PET-OMat-S (machine-learned potential) run on Ge2Pb5C (Pmm2, no. 25) finished: cell volume V = 227.7 Å³, number of formula units Z = 1, volume per atom = 28.46 Å³